Calculated properties

K3SiTe3 (space group C2/m), neutral missing tellurium atom (V_{Te}) (7-fold site), 28-atom supercell, referenced to the pure elements by DFT-HSE06 → defect formation energy 2.20 eV
SrSeBr (space group Cmce) by r²SCAN+rVV10 → unscreened plasma energy of free electrons 3.76 eV, least unscreened plasma energy over polarisations 0.03 eV, lowest plasmon 3.27 eV, interband onset 0.87 eV, width of clear window above plasmon 1.17 eV, sunlight absorbed by an opaque piece 64 %
PdNb2Se2S4 (space group C2/m) by r²SCAN+rVV10 → permittivity at 633 nm (ε1) 11, permittivity at 633 nm (ε2) 8.1
Zr2MoBCN (space group Cmcm), (010) surface by DFT-r2SCAN → surface energy 1.23 J/m2